First-principles data

Mg/InP(100) Schottky contact
functional: r2SCAN with HSE06 band edges
remark: this method failed a lab check: a barrier's change between two contacts on one III–V crystal; this method failed a lab check: a barrier's change between two nitrides or other such compounds on Si or Ge
electron barrier: -0.00127 eV
hole barrier: 1.34 eV

CaSi/Si(100) Schottky contact, with F segregation
functional: r2SCAN
interface energy: -0.42 J/m²

BiSbTe2S (space group #160), p-type transport
functional: HSE06+SOC
Seebeck coefficient at 300 K (doping 1e+19 per cm³): 107 μV/K
Seebeck coefficient at 300 K (doping 1e+20 per cm³): 102 μV/K
Seebeck coefficient at 300 K (doping 1e+21 per cm³): 40 μV/K

tetragonal AgAlSe2(110)/trigonal ZrSe2(0001)
functional: r2SCAN+rVV10 with HSE06 band edges
valence offset (film less substrate): -0.44 eV
conduction offset (film less substrate): 1.02 eV

BaSrIrSi (space group #160)
functional: r2SCAN+rVV10
permittivity at 633 nm (ε1): -0.62
permittivity at 633 nm (ε2): 12

chalcopyrite GaAlP2
functional: PET-OMat-S (machine-learned potential)
volume: 20.9 Å³ per atom

Sc2MgIr (space group P4/mmm)
functional: r2SCAN
interband ε2 (0.5 eV): 73
interband ε2 (0.75 eV): 44
interband ε2 (1 eV): 32
interband ε2 (1.25 eV): 21
interband ε2 (1.5 eV): 16
interband ε2 (2 eV): 15

CsZn4(BO3)3 (space group #13), 300 K
functional: r2SCAN
frequency below which heat is carried in 100 nm grains (50%): 46 cm-1
frequency below which heat is carried in 100 nm grains (90%): 123 cm-1